DFT results

When tetragonal Mn₂Rb₃I₂Br₅ (#139) is calculated with hybrid DFT (HSE06), the size of the largest magnetic moment inside any manganese atomic sphere is 4.52 μ_B. When rhombohedral AlPdCaSr (#160) is calculated with r2SCAN+rVV10, the compression modulus is 28 GPa. We ran DFT (r2SCAN) on monoclinic YS₂ (#12) and found that its m*_DOS (electrons) is 0.59 m_e, its electron effective density of states (Nc) at 300 K is 1.1e+19 per cm³, its CB1–CB2 separation is 1.07 eV, its mh* is 1.3 m_e, its valence-band density-of-states effective mass is 3.1 m_e and its valence-band effective DOS at 300 K is 1.4e+20 per cm³. We ran hybrid DFT (HSE06) on HfZrGe2O8 (I-4m2) (-3% biaxial strain in the (100) plane) and found that its computed minimum direct band gap is 6.757 eV. We ran DFT-PBEsol on Sc3Pd2Zn (P4/mmm) and found that its lowest zone-centre optic mode frequency (negative when imaginary) is 87.24 cm^-1. We ran DFT (r2SCAN) on orthorhombic Co₂MnSc₂ (#71) and found that its color coordinate L* is 79, its a* value is -2, its CIELAB b* is 2 and its metric chroma C*ab is 2. When orthorhombic PdBa₂S (#74) is calculated with hybrid DFT (HSE06), the computed VBM–CBM gap is 0.53 eV. We ran DFT (r2SCAN) on tetragonal Sn₈Mg₄Ba (#139) and found that its interband contribution to ε2 at 3 eV is 12 and its interband contribution to ε2 at 5 eV is 2.7. When Mn2IrRh2PtAl2 (P-4m2) (P-4m2 order with 33% unlike pairs) is calculated with hybrid DFT (HSE06), the net magnetic moment μ is 1.18 Bohr magnetons per atom. We ran DFT (r2SCAN) on tetragonal GaNbRh₂ (#139) and found that its Vzz at the Rh nucleus is -2.02 ×10²¹ V/m², its Rh quadrupolar asymmetry parameter ηQ is 0.00, its Vzz at the Nb nucleus is -1.12 ×10²¹ V/m², its Nb quadrupolar asymmetry parameter ηQ is 0.00, its absolute value of the nuclear quadrupole coupling constant of niobium is 8.69 MHz and its highest nuclear quadrupole resonance frequency of niobium is 1.45 MHz. We ran r2SCAN+rVV10 on the Bi₃Se₄(0001)/cubic HfO₂(111) interface (remark: this method failed a lab check: work of separation) and found that its work of interfacial separation is 0.30 J/m2. When KGe2Te4 (Cm) is calculated with r2SCAN+rVV10, the formation energy relative to the convex hull is 20 meV per atom, the atomization energy per atom is 3.07 eV atom⁻¹, the theoretical density is 4.62 g cm⁻³ and the heat of formation with spin-orbit effects included is -0.341 eV atom⁻¹. We ran DFT (r2SCAN) on monoclinic ScSeS (#12) and found that its cV(298 K) is 0.442 kJ/(kg K). We ran r2SCAN+rVV10 on orthorhombic HfCa₂Se₄ (#55) and found that its hole mass along the b-axis is 0.58 m_e, its hole effective mass along the c axis is 0.69 m_e and its hole effective mass along a is 1.4 m_e. We ran PET-OMat-S (machine-learned potential) on monoclinic ZrHf₂Pb₂O₈ (#12) and found that its cell volume per atom is 16.3 A^3/atom. When orthorhombic Al₄PtRhSc₂ (#38) is calculated with DFT (r2SCAN), the Vzz at the Rh nucleus is -2.13 ×10²¹ V/m². We ran r2SCAN+U on AgNi(SO4)2 (C2/m) (remark: has imaginary modes; without LO-TO splitting) and found that its ω_max(Γ) is 1210 cm^-1. We ran r2SCAN+U on CrSn(PO4)2 (P21/m) (at 300 K) and found that its 50% quantile of the κL-weighted phonon frequency distribution is 53 cm^-1 and its 90% quantile of the κL-weighted phonon frequency distribution is 137 cm^-1. When trigonal Ga₂Co₂Ge (#164) is calculated with DFT (r2SCAN), the net magnetic moment μ is 0.00 Bohr magnetons per atom. When NaYBi2O6 (R3) is calculated with DFT-PBEsol, the compression modulus is 101 GPa. We ran r2SCAN+rVV10 on orthorhombic Ca₄Te₃Se (#65) and found that its compression modulus is 44 GPa. We ran r2SCAN+U on triclinic Nb₂NiTe₂O₁₀ (#2) and found that its m*_DOS (electrons) is 1.5 m_e, its electron effective density of states (Nc) at 300 K is 4.8e+19 per cm³, its gap to the next-higher conduction band in the same spin channel is 0.01 eV, its mh* is 7.3 m_e, its valence-band density-of-states effective mass is 6.2 m_e and its valence-band effective DOS at 300 K is 3.9e+20 per cm³. We ran DFT-PBEsol on neutral Va(Pt) (site 3 of 4) in monoclinic ZnPt₈La₃ (#8) (supercell of 36 atoms) and found that its mean radial displacement of the defect's first coordination shell (positive outward) is -0.034 Å and its displacement d_max of the most displaced host atom is 0.081 Å. When Mg5Ga4Sn (P4/mmm) is calculated with DFT (r2SCAN), the Vzz at the Sn nucleus is -7.46 ×10²¹ V/m² and the Sn quadrupolar asymmetry parameter ηQ is 0.00. We ran r2SCAN with HSE06 band edges on TiSb on β-Ga₂O₃(001) (remark: this method failed its lab check) and found that its Schottky barrier Φn is -0.03 eV and its Schottky barrier Φp is 4.21 eV. We ran PET-MAD-S 1.6 (machine-learned potential) on trigonal InBAl₆N₈ (#156) and found that its lowest zone-centre optic mode frequency (negative when imaginary) is 63.97 cm^-1. When tetragonal SnGa₂ZnAs₄ (#121) is calculated with PET-OMat-S (machine-learned potential) (remark: without LO-TO splitting), the ω_max(Γ) is 238 cm^-1. We ran r2SCAN+rVV10 on Mg9N2Te6 (I-43m) and found that its net magnetic moment μ is 0.00 Bohr magnetons per atom. When Cs4U3NpS12 (Im-3m) is calculated with r2SCAN+rVV10, the m(Np) is 2.91 μ_B. When tetragonal Ir₄NbLa₂Ge₃ (#115) is calculated with DFT (r2SCAN) (remark: metallic, and in good metals electrons carry most of the heat), the bulk-to-shear modulus ratio is 3.13, the longitudinal speed of sound is 4.44 km/s, the transverse sound velocity is 2.10 km/s, the average sound velocity is 2.36 km/s, the T_Debye is 263 K and the amorphous limit of the lattice thermal conductivity is 0.67 W m-1 K-1. When Ru-99 Mossbauer data on orthorhombic RuTa₃N (#63) is calculated with DFT (r2SCAN), the isomeric shift of ruthenium referred to Ru metal is 0.11 mm/s, the eQV_zz(Ru) is -0.71 mm/s, the Vzz at the Ru nucleus is -9.20 ×10²¹ V/m² and the Ru quadrupolar asymmetry parameter ηQ is 0.81. When monoclinic Al₂InAs₃ (#9) is calculated with DFT (r2SCAN), the cell volume per atom is 24.6 A^3/atom.